DFT results

wurtzite MgO in P63mc by PBE+D3(BJ) => unit cell volume 48.77 Å³, number of atoms in the cell 4, volume per atom 12.19 Å³
La$_{2}$Cu$_{4}$P$_{3}$ in I-4m2 by DFT-PBEsol => unit-cell volume (18 atoms) 308.9 Å³
Mg$_{3}$Al in Fmmm by optPBE-vdW => cell volume 337.8 Å³, number of atoms in the cell 16
rock salt RbF in Fm-3m by DFT-PBEsol => volume of the conventional unit cell (Z = 4) 176.0 Å³, volume per atom 22.00 Å³
Na$_{3}$LiPa$_{2}$Te$_{6}$ in C2/m by r²SCAN+rVV10 => conventional cell volume (24 atoms) 755.5 Å³
Rb$_{4}$Ge(P$_{2}$Se$_{6}$)$_{2}$ in Pca2$_{1}$ by PBE0 => volume of the unit cell 2789 Å³, number of formula units Z 4
Zr$_{2}$Ti$_{2}$CoIrSi$_{4}$ in C222 by MACE-MPA-0 (machine-learned potential) => cell volume V (Z = 2) 309.0 Å³, volume per atom 15.45 Å³
MnTe in R-3m by vdW-DF-cx => cell volume (hexagonal axes) 140.0 Å³, number of atoms in the cell 6
CoPt$_{4}$ in R-3m by DFT-PBEsol => unit cell volume (hexagonal axes, 15 atoms) 214.4 Å³, volume per atom 14.29 Å³
NiIr$_{2}$O$_{5}$ in Cmcm by r²SCAN+U => unit cell volume (32 atoms) 359.7 Å³
In$_{4}$C$_{3}$ in R-3m by DFT (r2SCAN) => unit cell volume (hexagonal axes) 356.1 Å³, number of atoms in the cell 21
CaNiAsN in P4/nmm by DFT (LDA) => cell volume V (8 atoms) 113.0 Å³, volume per atom 14.12 Å³
BaTh4N5 in P4/nmm by r²SCAN+rVV10 => unit-cell volume 361.8 Å³, number of atoms in the cell 20, volume per atom 18.09 Å³
TaW3Ag in Cm by SevenNet-l3i5 (machine-learned potential) => unit cell volume (Z = 2) 168.3 Å³
InPaO$_{4}$ in R-3m by DFT (r2SCAN) => cell volume (hexagonal axes, Z = 3) 225.7 Å³
CsKScInCl$_{6}$ in R3 by optB88-vdW => unit cell volume (hexagonal axes) 942.9 Å³, number of atoms in the cell 30
ε-Fe$_{2}$C in P-31m by DFT (r2SCAN) => volume of the unit cell 85.59 Å³, number of atoms in the cell 9, volume per atom 9.510 Å³
Tl$_{2}$AlGaSSe$_{3}$ in P3m1 by PBE+D3(BJ) => unit-cell volume (8 atoms) 210.7 Å³
LaMnSi3 in I4mm by DFT (r2SCAN) => unit cell volume 175.0 Å³, number of atoms in the cell 10
YInI$_{4}$ in C2/m by r²SCAN+rVV10 => cell volume V (12 atoms) 508.9 Å³
PdNi$_{6}$Si$_{4}$ in P3m1 by DFT-PBEsol => volume of the unit cell (Z = 1) 130.3 Å³
cubic perovskite CaSnO$_{3}$ in Pm-3m by DFT-PBE => unit-cell volume (Z = 1) 66.86 Å³
SnGe$_{3}$TeSe$_{3}$ in Pm by rVV10 => conventional cell volume 217.2 Å³, number of formula units Z 1
HfTiNi2SiGe in Cm by DFT (r2SCAN) => volume of the conventional unit cell 367.0 Å³, number of formula units Z 4